{"compound": "Cs2NiF5", "space_group": "P4/mmm, No. 123", "system": "ε = -3.6% along [001], all other strain components zero", "method": "r2SCAN meta-GGA", "net magnetic moment [μB/atom]": 0.00}
{"compound": "RbAuS", "space_group": "Cmcm, No. 63", "method": "HSE06 hybrid DFT", "calculated least direct gap [eV]": 3.15, "calculated band gap with spin-orbit coupling [eV]": 2.73, "calculated least direct gap with spin-orbit coupling [eV]": 3.00}
{"compound": "ThCo2SiC", "space_group": "Cmcm", "method": "r2SCAN meta-GGA", "sizes of spin moments (with spin-orbit coupling, Co) [μB]": 0.72}
{"compound": "Cd4SeS3", "space_group": "R3m, No. 160", "method": "HSE06 hybrid DFT", "calculated band gap [eV]": 1.71}